1. GeSiN2S in P-1: PET-MAD, harmonic, at constant volume, on a structure that the potential relaxed and DFT didn't harmonic phonon heat capacity at 298 K calculated with a machine-learned potential 83.0 J/(mol K)
2. Y2Cu2MgS5 in C2/m: PET-MAD, harmonic, at constant volume, on a structure that the potential relaxed and DFT didn't harmonic phonon heat capacity at 298 K calculated with a machine-learned potential 230 J/(mol K)